Calculated properties

Formula & Space group & Functional & Result \\
\hline
monoclinic Cu2GeS3 & Cc & r2SCANh & conventional cell volume 438.5 Å³; number of formula units Z 4 \\
sodium nickel oxide (Na$_2$Ni$_3$O$_5$) & P$\bar{1}$, No. 2 & r2SCAN+U+rVV10 & conventional cell volume (Z = 4) 387.2 Å³ \\
Ge3C & P2/m & PET-OMat-S (machine-learned potential) & conventional cell volume (8 atoms) 144.7 Å³; volume per atom 18.09 Å³ \\
tantalum tungsten nitride (TaWN$_2$) & P3m1, No. 156 & DFT (PBE) & conventional cell volume (Z = 1) 50.41 Å³ \\
InGaSe2 & P4/mmm & PW91 & conventional cell volume 96.92 Å³; number of formula units Z 1 \\
mercury selenide (HgSe) & Cmc2$_1$, No. 36 & Stillinger-Weber (force field) & conventional cell volume (Z = 4) 225.2 Å³ \\
zirconium molybdenum ruthenium silicide (Zr$_3$MoRu$_2$Si$_3$) & Amm2, No. 38 & PET-OMat-S (machine-learned potential) & conventional cell volume (Z = 2) 293.0 Å³ \\
Mo$_2$WSe$_3$Te$_3$ & Cm, No. 8 & rev-vdW-DF2 & conventional cell volume 416.1 Å³; number of atoms in the cell 18 \\
Mg$_2$RuC$_6$N$_6$ & P$\bar{3}$1m, No. 162 & r2SCAN+rVV10 & conventional cell volume 206.0 Å³; number of formula units Z 1 \\
YN$_3$O$_9$ & R3, No. 146 & DFT (r2SCAN) & conventional cell volume (hexagonal axes) 719.9 Å³; number of atoms in the cell 39 \\
MoB$_2$O$_6$ & P2$_1$, No. 4 & r2SCAN+rVV10 & conventional cell volume (Z = 2) 201.8 Å³; volume per atom 11.21 Å³ \\
hafnium titanium cobalt arsenide (HfTi$_2$Co$_4$As$_4$) & Pm, No. 6 & DFT (r2SCAN) & conventional cell volume (11 atoms) 162.4 Å³ \\
calcium cobalt oxide (CaCoO$_3$) & Imma, No. 74 & DFT (r2SCAN) & conventional cell volume 205.2 Å³; number of atoms in the cell 20 \\
Hf3Pt2NiAl3 & P-62m & PET-OMat-S (machine-learned potential) & conventional cell volume (Z = 1) 152.8 Å³ \\
In$_2$PAs & P3m1, No. 156 & GFN1-xTB (tight binding) & conventional cell volume 109.0 Å³; number of atoms in the cell 4 \\
Ge$_3$Si & R3m, No. 160 & GFN1-xTB (tight binding) & conventional cell volume (hexagonal axes) 284.8 Å³; number of formula units Z 3 \\
cubic BAs & - & r2SCAN+rVV10 & conventional cell volume (Z = 4) 108.8 Å³ \\
CdPb$_4$S$_4$Se & Cm, No. 8 & DFT (PBEsol) & conventional cell volume (20 atoms) 499.6 Å³; volume per atom 24.98 Å³ \\
InGaPAs & P3m1 & DFT (r2SCAN) & conventional cell volume 291.2 Å³; number of formula units Z 3 \\
intermetallic Sc$_5$Al & P$\bar{6}$2m, No. 189 & DFT (PBEsol) & conventional cell volume (Z = 1) 132.0 Å³ \\
In$_2$B$_3$P$_5$ & Imm2, No. 44 & DFT (PBEsol) & conventional cell volume (Z = 2) 320.7 Å³; volume per atom 16.03 Å³ \\
Ti$_2$N$_2$O & Cmc2$_1$, No. 36 & RPBE & conventional cell volume (Z = 4) 341.7 Å³ \\
yttrium indium nitride (YInN$_2$) & R$\bar{3}$m, No. 166 & RPBE & conventional cell volume (hexagonal axes) 168.7 Å³; number of formula units Z 3; volume per atom 14.06 Å³ \\
Al$_8$Ca$_{12}$Sb$_{15}$As & Pm, No. 6 & DFT (r2SCAN) & conventional cell volume 1043 Å³; number of atoms in the cell 36; volume per atom 28.98 Å³ \\